{"compound": "marcasite-type chromium diantimonide", "method": "DFT-LDA", "unit cell volume [Å³]": 125.3, "number of formula units Z": 2}
{"compound": "RhTi₃", "space_group": "Fm-3m", "method": "GGA-PBEsol", "remark": "not the ground state", "unit cell volume [Å³]": 240.1, "number of formula units Z": 4}
{"compound": "CaZr(PO4)2", "space_group": "C2/m", "method": "r²SCAN", "unit cell volume [Å³]": 315.8, "number of atoms in the cell": 24}
{"compound": "F₁₂Ni₃Rb₄Zn", "space_group": "Im-3m", "method": "PBE+U", "unit cell volume (40 atoms) [Å³]": 569.6}
{"compound": "BiHfO₆Pa", "space_group": "C2/m", "method": "r²SCAN", "unit cell volume [Å³]": 459.4, "number of atoms in the cell": 36}
{"compound": "HfMo₃Nb₂", "space_group": "Cmmm", "method": "MACE-MPA-0 (machine-learned potential)", "unit cell volume (12 atoms) [Å³]": 209.6}
{"compound": "AgSn", "space_group": "P3m1", "method": "GGA-PBEsol", "unit cell volume [Å³]": 85.40, "number of atoms in the cell": 4}
{"compound": "Cu₄MgSe₃Te₂", "space_group": "P1", "method": "PET-OMat-S (machine-learned potential)", "unit cell volume [Å³]": 238.0, "number of atoms in the cell": 10, "volume per atom [Å³]": 23.80}
{"compound": "NbSbTe", "space_group": "C2/m", "method": "r²SCAN+rVV10", "unit cell volume (12 atoms) [Å³]": 286.3}
{"compound": "ordered LaZnGe₀.₅Sn₀.₅", "space_group": "Amm2", "method": "GGA-PBEsol", "unit cell volume (12 atoms) [Å³]": 286.6}
{"compound": "Mg2GaSbN4", "space_group": "Pc", "method": "r²SCAN", "unit cell volume (Z = 2) [Å³]": 206.4}
{"compound": "Ni₆Sc₂Si", "space_group": "C2/m", "method": "SevenNet-l3i5 (machine-learned potential)", "unit cell volume (Z = 2) [Å³]": 236.4}
{"compound": "Ba3Ca3InBiO2", "space_group": "P-4m2", "method": "GGA-PBE", "unit cell volume [Å³]": 285.8, "number of formula units Z": 1}
{"compound": "Ga₂GeTe₄", "space_group": "I-4m2", "method": "GGA-PBE", "unit cell volume [Å³]": 399.9, "number of atoms in the cell": 14, "volume per atom [Å³]": 28.57}
{"compound": "FeMnRu₄Ta₂", "space_group": "I4/mmm", "method": "HSE", "unit cell volume (16 atoms) [Å³]": 234.3}
{"compound": "O₆Sc₂U", "space_group": "P321", "method": "r²SCAN", "unit cell volume (Z = 3) [Å³]": 345.6}
{"compound": "SrBiO3", "space_group": "R3", "method": "r²SCAN", "unit cell volume (hexagonal axes, 30 atoms) [Å³]": 486.6}
{"compound": "H₆LiMnSr₂", "space_group": "Fm-3m", "method": "r²SCANh", "unit cell volume [Å³]": 416.0, "number of formula units Z": 4}
{"compound": "CaH₄Ti", "space_group": "R-3m", "method": "MACE-MPA-0 (machine-learned potential)", "unit cell volume (hexagonal axes, 18 atoms) [Å³]": 167.2}
{"compound": "L21 AlFe₂V", "method": "BLYP", "unit cell volume [Å³]": 191.4, "number of atoms in the cell": 16}
{"compound": "InRhY", "space_group": "P-62m", "method": "r²SCAN", "unit cell volume [Å³]": 190.6, "number of atoms in the cell": 9}
{"compound": "SrPtSn2Si", "space_group": "I4mm", "method": "r²SCAN", "unit cell volume (Z = 2) [Å³]": 234.0}
{"compound": "La4Lu", "space_group": "R-3m", "method": "r²SCAN", "unit cell volume (hexagonal axes) [Å³]": 543.8, "number of atoms in the cell": 15}
{"compound": "Mg2NiS4", "space_group": "Imma", "method": "BEEF-vdW", "unit cell volume (28 atoms) [Å³]": 544.9}